Simulation summary

Crystal & Symmetry & Case & Method & Remark & Result \\
\hline
Ir$_{3}$Mn$_{2}$RhTa$_{2}$ & Fmmm & - & r2SCAN meta-GGA & doubtful: it relaxed to a cell whose proportions differ from the given one's by over 8% & bulk modulus K 239 GPa \\
ClLuO$_{4}$W & P$\bar{1}$ & holes in the valence band & HSE06+SOC & - & Seebeck coefficient (1e+18 cm⁻³ doping, 900 K) 766 μV K⁻¹; Seebeck coefficient (1e+19 cm⁻³ doping, 900 K) 568 μV K⁻¹; Seebeck coefficient (1e+20 cm⁻³ doping, 900 K) 369 μV K⁻¹; Seebeck coefficient (1e+21 cm⁻³ doping, 900 K) 164 μV K⁻¹ \\
Ir$_{3}$Si$_{2}$ & P$\bar{3}$m1 & - & r2SCAN meta-GGA & - & average interband contribution to Im(ε) in the 800–2500 nm range 13 \\
KLaTe$_{2}$ & R$\bar{3}$m & - & r2SCAN+rVV10 & - & first moment of the normalized potassium partial phonon density of states 110 cm⁻¹; first moment of the normalized lanthanum partial phonon density of states 100 cm⁻¹; first moment of the normalized tellurium partial phonon density of states 88 cm⁻¹ \\